Calculated properties

Ca₂CuO₃(110) slab (Immm, no. 71), top layer O, then Ca₂CuO₂ and, on the other side, top layer Ca₂CuO₂, then O
functional: DFT-r2SCAN
mean surface energy: 1.05 J/m²
filled surface states above valence top: 0.19 eV
empty surface states below conduction bottom: 0.47 eV
mean tensile surface stress averaged over directions: 1.5 N/m